| Formula | Space group | Theory | Result |
|---|---|---|---|
| orthorhombic Ga5Rh4Y2 | Fmmm, #69 | DFT-r2SCAN | occupation n_4p per Ga atom 2.1; occupied Ga 4p band center relative to the Fermi level -3.63 eV |
| apatite-type V3Pb5O12Cl | - | DFT-r2SCAN | occupation n_6s per Pb atom 1.9; Pb 6s-band center vs. VBM (occupied states) -5.43 eV; occupation n_6p per Pb atom 0.8; Pb 6p-band center vs. VBM (occupied states) -3.35 eV; occupation n_3d per V atom 3.0; V 3d-band center vs. VBM (occupied states) -3.47 eV |
| triclinic C12H12BrPS | P-1, #2 | r2SCAN+rVV10 | occupation n_4p per Br atom 5.0; Br 4p-band center vs. VBM (occupied states) -2.82 eV |
| orthorhombic Zn3Ba4Si | Pmm2, #25 | DFT-r2SCAN | occupation n_5p per Ba atom 6.0; occupied Ba 5p band center relative to the Fermi level -14.33 eV; occupation n_3d per Zn atom 10; occupied Zn 3d band center relative to the Fermi level -7.32 eV; occupation n_3p per Si atom 4.2; occupied Si 3p band center relative to the Fermi level -1.97 eV |
| Sc2ZrP2 | P4/mbm | DFT-r2SCAN | occupation n_3d per Sc atom 1.9; occupied Sc 3d band center relative to the Fermi level -2.30 eV; occupation n_4d per Zr atom 3.2; occupied Zr 4d band center relative to the Fermi level -2.06 eV; occupation n_3p per P atom 3.9; occupied P 3p band center relative to the Fermi level -3.71 eV |
| K2PtCl6-type MoRb2Br6 | - | r2SCAN+U+rVV10 | occupation n_4p per Rb atom 6.0; Rb 4p-band center vs. VBM (occupied states) -9.48 eV; occupation n_4d per Mo atom 4.5; Mo 4d-band center vs. VBM (occupied states) -3.06 eV; occupation n_4p per Br atom 5.4; Br 4p-band center vs. VBM (occupied states) -1.68 eV |
| Pd2AuGe4 | R-3m | DFT-r2SCAN | occupation n_4d per Pd atom 9.2; occupied Pd 4d band center relative to the Fermi level -4.05 eV; occupation n_5d per Au atom 9.5; occupied Au 5d band center relative to the Fermi level -5.22 eV; occupation n_4s per Ge atom 1.6; occupied Ge 4s band center relative to the Fermi level -8.48 eV |
| orthorhombic MnCs2Se2 | Ibam, #72 | r2SCAN+rVV10 | occupation n_5p per Cs atom 6.0; Cs 5p-band center vs. VBM (occupied states) -8.63 eV; occupation n_3d per Mn atom 5.4; Mn 3d-band center vs. VBM (occupied states) -2.28 eV; occupation n_4p per Se atom 5.2; Se 4p-band center vs. VBM (occupied states) -1.64 eV |
| Ti3Cu4Ge4 | Immm | DFT-r2SCAN | occupation n_3d per Ti atom 3.0; occupied Ti 3d band center relative to the Fermi level -1.89 eV; occupation n_3d per Cu atom 9.7; occupied Cu 3d band center relative to the Fermi level -4.08 eV; occupation n_4s per Ge atom 1.4; occupied Ge 4s band center relative to the Fermi level -9.77 eV |
| CaEuTe2 | R-3m | r2SCAN+rVV10 | occupation n_5d per Eu atom 1.4; occupation n_4f per Eu atom 7.0; occupied Eu 4f band center relative to the Fermi level -0.20 eV; occupation n_5s per Te atom 1.7; occupied Te 5s band center relative to the Fermi level -11.62 eV; occupation n_5p per Te atom 5.0 |
| triclinic MnCu6Y4S10 | P-1, #2 | DFT-r2SCAN | occupation n_4d per Y atom 1.8; occupation n_3d per Cu atom 9.7; Cu 3d-band center vs. VBM (occupied states) -2.18 eV; occupation n_3d per Mn atom 5.3; Mn 3d-band center vs. VBM (occupied states) -3.02 eV; occupation n_3p per S atom 4.9 |
| Zr2Co2Al | Cmmm | DFT-r2SCAN | occupation n_4d per Zr atom 3.1; occupied Zr 4d band center relative to the Fermi level -2.13 eV; occupation n_3d per Co atom 7.9; occupied Co 3d band center relative to the Fermi level -1.87 eV; occupation n_3p per Al atom 2.4; occupied Al 3p band center relative to the Fermi level -2.43 eV |
| monoclinic In5Pt11 | P2/m, #10 | DFT-r2SCAN | occupation n_5d per Pt atom 9.0; occupied Pt 5d band center relative to the Fermi level -3.10 eV; occupation n_5s per In atom 1.1; occupied In 5s band center relative to the Fermi level -6.58 eV; occupation n_5p per In atom 2.1; occupied In 5p band center relative to the Fermi level -4.65 eV |
| Ba2Mg4ZnGa3 | P-4m2 | DFT-r2SCAN | occupation n_5p per Ba atom 6.0; occupied Ba 5p band center relative to the Fermi level -13.59 eV; occupation n_3d per Zn atom 10; occupied Zn 3d band center relative to the Fermi level -7.37 eV; occupation n_4s per Ga atom 1.7; occupied Ga 4s band center relative to the Fermi level -5.88 eV |
| tetragonal Pd2LaP2 | I4/mmm, #139 | DFT-r2SCAN | occupation n_5d per La atom 2.1; occupied La 5d band center relative to the Fermi level -3.31 eV; occupation n_4f per La atom 0.2; occupied La 4f band center relative to the Fermi level -2.21 eV; occupation n_4d per Pd atom 9.2; occupied Pd 4d band center relative to the Fermi level -3.55 eV |
| C16H14CuN8 | P21/c | r2SCAN+rVV10 | occupation n_3d per Cu atom 9.3; Cu 3d-band center vs. VBM (occupied states) -2.43 eV; occupation n_2p per C atom 2.7; C 2p-band center vs. VBM (occupied states) -5.44 eV; occupation n_2p per N atom 3.6; N 2p-band center vs. VBM (occupied states) -4.32 eV |
| monoclinic C4H14Na2O9S4 | Pc, #7 | r2SCAN+rVV10 | occupation n_1s per H atom 0.5; H 1s-band center vs. VBM (occupied states) -6.27 eV; occupation n_2p per C atom 3.1; C 2p-band center vs. VBM (occupied states) -5.35 eV; occupation n_2p per O atom 4.9; O 2p-band center vs. VBM (occupied states) -3.92 eV |
| orthorhombic Rh3TiHf4 | Pmmm, #47 | DFT-r2SCAN | occupation n_5d per Hf atom 2.9; occupied Hf 5d band center relative to the Fermi level -2.78 eV; occupation n_3d per Ti atom 3.0; occupied Ti 3d band center relative to the Fermi level -1.39 eV; occupation n_4d per Rh atom 8.3; occupied Rh 4d band center relative to the Fermi level -3.44 eV |
| EuPaAs2 | R-3m | r2SCAN+rVV10 | occupation n_5d per Eu atom 1.6; occupation n_4f per Eu atom 6.8; occupied Eu 4f band center relative to the Fermi level -0.32 eV; occupation n_6d per Pa atom 2.8; occupation n_5f per Pa atom 1.6; occupied Pa 5f band center relative to the Fermi level -1.29 eV |
| monoclinic VHfAgO5 | C2/c, #15 | DFT-r2SCAN | occupation n_2p per O atom 4.9; O 2p-band center vs. VBM (occupied states) -3.22 eV |
| monoclinic PaIn2NaTe4 | P2/m, #10 | r2SCAN+rVV10 | occupation n_5s per In atom 1.7; occupied In 5s band center relative to the Fermi level -3.85 eV; occupation n_5p per In atom 1.3; occupation n_6d per Pa atom 2.8; occupation n_5f per Pa atom 1.8; occupied Pa 5f band center relative to the Fermi level -1.03 eV |
| rhombohedral OsEu6O12 | R-3, #148 | DFT-r2SCAN | occupation n_5d per Eu atom 1.1; occupied Eu 5d band center relative to the Fermi level -3.43 eV; occupation n_4f per Eu atom 6.2; occupied Eu 4f band center relative to the Fermi level -1.21 eV; occupation n_5d per Os atom 5.0; occupied Os 5d band center relative to the Fermi level -5.35 eV |
| rhombohedral Zr2CSe | R3m, #160 | DFT-r2SCAN | occupation n_4d per Zr atom 2.9; occupied Zr 4d band center relative to the Fermi level -3.55 eV; occupation n_2p per C atom 3.3; occupied C 2p band center relative to the Fermi level -3.64 eV; occupation n_4p per Se atom 4.6; occupied Se 4p band center relative to the Fermi level -4.86 eV |
| Pa3PuN7 | Cmcm | DFT-r2SCAN | occupation n_5f per Pu atom 5.0; Pu 5f-band center vs. VBM (occupied states) -1.67 eV; occupation n_2p per N atom 3.6; N 2p-band center vs. VBM (occupied states) -2.78 eV |